DFT results

At the r²SCAN level, LaPd2Al5 in Immm shows a real permittivity ε′ at 633 nm of 2.5 and an imaginary part of the relative permittivity at 633 nm of 25.